Simulation summary

When TlHfPd₂ (Fm-3m) is calculated with r²SCAN, the total magnetic moment is 0.00 μB/formula unit.

When LuNi2 Laves phase (Fd-3m) is calculated with GGA-PBE, the total magnetic moment is 0.00 μB/formula unit.

When MnNaGe (P4/nmm) is calculated with r²SCAN, the total magnetic moment is 3.91 μB/formula unit.

We ran r²SCAN on Ba2CaAl2O6 (R-3m) and found that its total magnetic moment is 0.00 μB/formula unit.

We ran r²SCANh on Bi₂MgO₆ (magnesium bismuthate) (P4₂/mnm) and found that its total magnetic moment is 0.00 μB/formula unit.

We ran r²SCAN on Zr2BeBC2 (R-3m) and found that its total magnetic moment is 0.00 μB/formula unit.

We ran r²SCAN0 on Sr₈Ba₂₃RbO₃₂ (P4/mmm) (remark: the magnetic order is undecided) and found that its total magnetic moment is 1.00 μB/formula unit.

When NbRuBa₂O₆ (Fm-3m) is calculated with revPBE, the total magnetic moment is 1.0 μB/formula unit.